First-principles data

C₆LaO (P-3m1, trigonal) was studied in r²SCAN, where its r2SCAN square-wire resistivity ρ (w = 8 nm, T = 300 K) equals 60.8 μΩ-cm.